DFT results

formula, space group, functional, result
Cu2CdSnTe2Se2, Fmm2, r²SCAN+rVV10, unit cell volume (Z = 4) 860.5 Å³
Ag2MgGeS4, I-42m, PET-MAD-S 1.6 (machine-learned potential), cell volume V (Z = 2) 311.8 Å³; volume per atom 19.49 Å³
CaLa2SnO6, R-3, DFT-HSE06, unit-cell volume (hexagonal axes) 436.8 Å³; number of formula units Z 3
AlVO4, F-43m, SCAN+rVV10, unit cell volume (Z = 4) 501.0 Å³
KSrAsCl6, P312, r²SCAN+rVV10, volume of the unit cell 274.7 Å³; number of formula units Z 1; volume per atom 30.52 Å³
GeSi5N8, R-3m, GFN1-xTB (tight binding), conventional cell volume (hexagonal axes) 386.5 Å³; number of formula units Z 3; volume per atom 9.202 Å³
Mg2CdBeS4, Cm, DFT-PBEsol, volume of the unit cell 331.7 Å³; number of atoms in the cell 16
IrNiGe, Pmn21, PET-OMat-S (machine-learned potential), unit cell volume (Z = 4) 162.3 Å³
Ca3ZnSi2, Pnma, DFT-r2SCAN, cell volume V (Z = 4) 597.1 Å³
Ba2Al, C2/m, r²SCAN+rVV10, unit cell volume 563.4 Å³; number of atoms in the cell 12; volume per atom 46.95 Å³
La2Co7, R-3m, DFT-PBE, "unit cell volume (hexagonal axes, Z = 6) 818.6 Å³"
Na6ZnGe2, C2/m, DFT-PBEsol, volume of the unit cell (18 atoms) 443.9 Å³; volume per atom 24.66 Å³
MoRu4, P-6m2, DFT-PBEsol, volume of the conventional unit cell (10 atoms) 137.2 Å³
Ba3In2O5F2, I4/mmm, DFT-HSE06, cell volume V 400.8 Å³; number of formula units Z 2; volume per atom 16.70 Å³
beta-SrCN2, R-3m, MS2, conventional cell volume (hexagonal axes) 206.2 Å³; number of formula units Z 3; volume per atom 17.18 Å³
Ca2SrZr2O7, I4/mmm, DFT-r2SCAN, cell volume 343.8 Å³; number of formula units Z 2
V2WO7, P-1, r²SCAN+U+rVV10, volume of the conventional unit cell (40 atoms) 419.6 Å³; volume per atom 10.49 Å³
Ga3As2Sb, P63mc, DFT-r2SCAN, cell volume 297.1 Å³; number of atoms in the cell 12
TlGeP, P3m1, rSCAN, volume of the conventional unit cell 156.2 Å³; number of formula units Z 2; volume per atom 26.04 Å³
NaYMgGe2Se6, P312, r²SCAN+rVV10, cell volume 293.7 Å³; number of atoms in the cell 11
CeNi2Sb2, P4/nmm, DFT-r2SCAN, cell volume 198.8 Å³; number of formula units Z 2; volume per atom 19.88 Å³
Zr2Hf4SeS, Amm2, DFT-PBEsol, volume of the conventional unit cell 304.7 Å³; number of formula units Z 2
RbRhS2, R3m, rev-vdW-DF2, cell volume (hexagonal axes) 252.0 Å³; number of atoms in the cell 12; volume per atom 21.00 Å³
LaRuGe, P4/nmm, DFT-r2SCAN, volume of the conventional unit cell (6 atoms) 133.2 Å³; volume per atom 22.20 Å³